DFT results

At the r²SCAN level, RbLaCuO3 in C2/m shows an energy above hull (E_hull) of 0.0 meV per atom, a crystal binding energy relative to isolated atoms of 5.04 eV atom⁻¹ and a ρ of 5.69 g/cm3.
According to r²SCAN, Fe8 V1 Y3 in R3m has a formation energy per atom of 0.0 eV atom⁻¹.
At the r²SCAN level, BaLa2Co in P-3m1 shows a magnetization of 0.042 T and a spin polarization at E_F of -3 %.
According to r2SCAN+SOC, In1 Pt2 Zr1 in Pmmm (remark: doubtful: it includes the strain energy of another functional's geometry) has a formation energy per atom of -0.8 eV atom⁻¹.
At the HSE06 + SOC level, hole carriers in euclase (BeAlSiO4(OH)) shows a S at carrier concentration 1e+18 cm⁻³ and T = 600 K of 784 μV K⁻¹, a S at carrier concentration 1e+19 cm⁻³ and T = 600 K of 586 μV K⁻¹, a S at carrier concentration 1e+20 cm⁻³ and T = 600 K of 388 μV K⁻¹ and a S at carrier concentration 1e+21 cm⁻³ and T = 600 K of 188 μV K⁻¹.
According to r2SCAN+rVV10, In2 S5 Zn2 in P6_3mc has an incompressibility of 63 GPa.
According to GW (G₀W₀@HSE06), Cr1 Ga1 O6 Pd1 in P4_2nm has a renormalisation factor Z at the valence-band maximum of 0.70 and a Z_CBM of 0.69.
According to r²SCAN, LiGdOSe in P4/nmm has an energy above hull (E_hull) of 9 meV per atom, a crystal binding energy relative to isolated atoms of 5.35 eV atom⁻¹ and a ρ of 6.21 g/cm3.
At the r2SCAN and r2SCAN+rVV10 level, chalcopyrite CdSnP2 shows a n_o of 3.243 and a refractive index n_c (E ∥ c) of 3.288. In experiments on CdSnP2 (I-42d), the refractive index is 3.1 (chalcopyrite, at 1600 nm, in the basal plane) and the refractive index is 3.1 (chalcopyrite, at 1600 nm).
According to r2SCAN+rVV10, Rb2 S1 Se3 Y2 in P3m1 has an electron effective mass for density of states calculations of 1.4 m₀, a N_C (300 K) of 4e+19 cm⁻³, an energy separation between the two lowest conduction bands of 0.21 eV, a hole eff. mass of 0.87 m₀, a m_dh* of 2.1 m₀ and an effective DOS N_v (T = 300 K) of 7.8e+19 cm⁻³.
According to HSE06, O1 Sc1 Se2 Y1 in P4/nmm has a calculated minimum direct energy gap of 0.61 eV, a calculated electronic band gap E_g with SOC included of 0.48 eV and a calculated min. direct gap (incl. SOC) of 0.48 eV.
According to r²SCAN, YSc2O3 in P-3m1 has a density of states within about 0.2 eV of the Fermi energy of 0.391 states/eV per atom.